## a-SiN:H (49 at.% Si, 21 at.% N and 30 at.% H, mass density 2.051 g cm⁻³)
r2SCAN+rVV10 results
remark: a learned potential made the glass
Young's modulus: 77.6 GPa
mean bond length: 2.034 Å
formation energy: -0.283 eV/atom
pressure: -0.22 GPa

## K2LiAsI6 [R-3, rhombohedral]
r2SCAN+rVV10 results
electrons per atom (filled shells, K 3p): 6.0
band centre from the valence band top (filled shells, K 3p): -12.92 eV
electrons per atom (filled shells, As 4s): 2.0
band centre from the valence band top (filled shells, As 4s): -9.94 eV
electrons per atom (filled shells, As 4p): 2.7
electrons per atom (filled shells, I 5p): 5.4

## Ru2Rh [Cmcm, orthorhombic]
r2SCAN meta-GGA results
absorption of a small sphere in water (400 to 700 nm): 5.6 μm²/μm³
absorption of a small sphere in water (700 to 1350 nm): 2.2 μm²/μm³

## YRuCu [Imma, orthorhombic]
r2SCAN meta-GGA results
resistivity times mean free path along worst axis: 19.9 ×10⁻¹⁶ Ω m²

## Mo2Rh [I4/mmm, tetragonal]
PBEsol+DMFT results
largest lasting moment of a d shell in the paramagnet: 0.031 μB
largest instantaneous moment of a d shell: 1.763 μB
mass enhancement of the quasiparticles: 1.121

## BaLaAu2Zn2 [P-3m1, trigonal]
r2SCAN+SOC results
density of states within about 0.2 eV of the Fermi level: 0.598 states/eV per atom

## MgTeO3·6H2O [R3, rhombohedral]
r2SCAN+rVV10 results
calculated band gap: 4.79 eV

## RbBa2TaO5 [Immm, orthorhombic]
r2SCAN+D3(BJ) results
lowest optical phonon at the zone centre (negative if imaginary): 60.71 cm⁻¹
mean electronic relative permittivity: 3.875
long-wavelength refractive index (mean over directions): 1.968

## CaAg [Pnma]
r2SCAN meta-GGA results
mean Bader charge (Ca): 1.35 e
mean Bader charge (Ag): -1.35 e

## MnBe2 [P63/mmc]
r2SCAN meta-GGA results
formation energy: -0.24 eV per atom

## HfO2 [Pca21], Sr on Hf's site next to a vacancy of O
PBE0 results
remark: the host may rearrange around Sr_Hf–v_O(+2)
metastable transition level above valence band (+2/+1): 1.06 eV

## Pd2Ag2Ga7 [C2/m, monoclinic]
r2SCAN meta-GGA results
electrons per atom (filled shells, Ga 4p): 2.0
band centre from the Fermi level (filled shells, Ga 4p): -4.26 eV